Calculated properties

compound	space group	method	result
B20 osmium monosilicide	-	SevenNet-0 (machine-learned potential)	unit cell volume (Z = 4) 110.1 Å³; volume per atom 13.76 Å³
LaVN₂	C2	r2SCAN	unit cell volume (Z = 6) 361.4 Å³; volume per atom 15.06 Å³